At the r2SCAN level, Y6P5F (C2/m) shows a C44 of 60.4 GPa, a C55 of 63.8 GPa, a C66 of 52.2 GPa, a C15 of -12.3 GPa, a C25 of 11.6 GPa and a C35 of 0.0 GPa. According to r²SCAN+rVV10, RbCrP2Se5S2 (C2) has a C11 of 66.3 GPa, a C12 of 14.9 GPa, a C13 of 12.0 GPa, a C22 of 49.2 GPa, a C23 of 8.0 GPa and a C33 of 28.6 GPa. At the r²SCAN+rVV10 level, triclinic FNPd (P-1) shows a C24 of 4.4 GPa, a C25 of 2.5 GPa, a C26 of -23.8 GPa, a C34 of 46.8 GPa, a C35 of 6.2 GPa and a C36 of 3.3 GPa. According to r2SCAN, TlThF5 (P21/c) has a C46 of -7.6 GPa. According to r2SCAN, monoclinic rubidium hexatitanate (C2/m) has a C11 of 157 GPa, a C12 of 100 GPa, a C13 of 82.8 GPa, a C22 of 269 GPa, a C23 of 86.5 GPa and a C33 of 255 GPa. At the r2SCAN level, rhombohedral Ba3IrMgO6 (R-3c) shows a C11 of 183 GPa, a C12 of 87.7 GPa, a C13 of 55.1 GPa, a C33 of 216 GPa, a C44 of 38.4 GPa and a C14 of 1.8 GPa. According to r2SCAN, tetragonal Cu4GaGe3Sr2 (P-4m2) has a C11 of 145 GPa, a C12 of 26.2 GPa, a C13 of 61.9 GPa, a C33 of 121 GPa, a C44 of 50.0 GPa and a C66 of 35.1 GPa. At the r²SCAN+U level, monoclinic Cu3O4Ti (P21/c) shows a C46 of -1.1 GPa. At the r2SCAN level, tetragonal CaMgSe2 (P4/mmm) shows a C11 of 109 GPa, a C12 of 37.1 GPa, a C13 of 26.6 GPa, a C33 of 119 GPa, a C44 of 34.4 GPa and a C66 of 47.0 GPa. According to r2SCAN, tetragonal AuRh2Y2 (P4/mbm) has a C11 of 156 GPa, a C12 of 111 GPa, a C13 of 96.9 GPa, a C33 of 141 GPa, a C44 of 39.0 GPa and a C66 of 35.8 GPa. At the r2SCAN level, Ca3GaSi3 (Imm2) shows a C44 of 33.8 GPa, a C55 of 39.6 GPa and a C66 of 45.5 GPa. According to r2SCAN, orthorhombic RhSiZr (Pnma) has a C11 of 313 GPa, a C12 of 131 GPa, a C13 of 119 GPa, a C22 of 288 GPa, a C23 of 152 GPa and a C33 of 321 GPa.